Computed values

Task: estimate the DFT (r2SCAN) result for monoclinic HfZr₂Au₆ (C2/m, no. 12).
Answer: mean Bader charge (Hf) 1.89 e, mean Bader charge (Zr) 1.80 e and mean Bader charge (Au) -0.92 e

Q: What does DFT (r2SCAN) give for monoclinic CaMn₃N₃ (P2₁/m, no. 11)?
A: The mean Bader charge (Ca) is 1.46 e, the mean Bader charge (Mn) is 1.11 e and the mean Bader charge (N) is -1.60 e.

Task: estimate the DFT (r2SCAN) result for CaY3Rh4 (P4/mmm).
Answer: mean Bader charge (Ca) 1.28 e, mean Bader charge (Y) 1.60 e and mean Bader charge (Rh) -1.52 e

Task: estimate the r2SCAN+rVV10 result for triclinic RbReH₂Cl₈ (P-1, no. 2).
Answer: mean Bader charge (Rb) 0.89 e, mean Bader charge (Re) 2.00 e, mean Bader charge (H) 0.36 e and mean Bader charge (Cl) -0.45 e

Q: What does DFT (r2SCAN) give for orthorhombic Ti₄Rh₃Cu₄ (Immm, no. 71)?
A: The mean Bader charge (Ti) is 1.42 e, the mean Bader charge (Rh) is -1.23 e and the mean Bader charge (Cu) is -0.50 e.

Q: What does DFT (r2SCAN) give for orthorhombic Ti₆Mo₅Ni (Cmmm, no. 65)?
A: The mean Bader charge (Ti) is 1.11 e, the mean Bader charge (Mo) is -1.07 e and the mean Bader charge (Ni) is -1.32 e.

Task: estimate the r2SCAN+rVV10 result for triclinic C₁₆H₁₈Cl₂N₂O₁₀Pd (P-1, no. 2).
Answer: mean Bader charge (N) -1.27 e, mean Bader charge (H) 0.28 e, mean Bader charge (Pd) 0.76 e, mean Bader charge (C) 0.63 e, mean Bader charge (O) -1.22 e and mean Bader charge (Cl) -0.56 e

Q: What does DFT (r2SCAN) give for orthorhombic SrLaGe (Pnma, no. 62)?
A: The mean Bader charge (Sr) is 1.25 e, the mean Bader charge (La) is 0.91 e and the mean Bader charge (Ge) is -2.17 e.

Task: estimate the r2SCAN+U result for LiFePuO6 (P42nm).
Answer: mean Bader charge (Li) 0.91 e, mean Bader charge (Fe) 1.97 e, mean Bader charge (Pu) 2.79 e and mean Bader charge (O) -0.94 e

Task: estimate the r2SCAN+U result for orthorhombic CuTa₂O₆ (Pmmm, no. 47).
Answer: mean Bader charge (Cu) 1.24 e, mean Bader charge (Ta) 3.07 e and mean Bader charge (O) -1.23 e

Task: estimate the r2SCAN+rVV10 result for monoclinic C₁₂H₁₅ClO₃ (P2₁, no. 4).
Answer: mean Bader charge (C) 0.23 e, mean Bader charge (H) 0.08 e, mean Bader charge (O) -1.23 e and mean Bader charge (Cl) -0.24 e

Q: What does DFT (r2SCAN) give for Hg2SnF8 (C2/m)?
A: The mean Bader charge (Hg) is 1.42 e, the mean Bader charge (Sn) is 2.85 e and the mean Bader charge (F) is -0.71 e.

Task: estimate the DFT (r2SCAN) result for tetragonal NdRhSi₃ (I4mm, no. 107).
Answer: mean Bader charge (Nd) 1.59 e, mean Bader charge (Rh) -1.56 e and mean Bader charge (Si) -0.01 e

Task: estimate the DFT (r2SCAN) result for Y3Zn8In (R3m).
Answer: mean Bader charge (Y) 1.48 e, mean Bader charge (Zn) -0.53 e and mean Bader charge (In) -0.19 e

Task: estimate the DFT (r2SCAN) result for Na2GeIr2S6 (C2/m).
Answer: mean Bader charge (Na) 0.86 e, mean Bader charge (Ge) 1.30 e, mean Bader charge (Ir) 0.63 e and mean Bader charge (S) -0.71 e

Task: estimate the DFT (r2SCAN) result for orthorhombic V₆Cr₅Ge (Immm, no. 71).
Answer: mean Bader charge (V) 0.52 e, mean Bader charge (Cr) -0.38 e and mean Bader charge (Ge) -1.25 e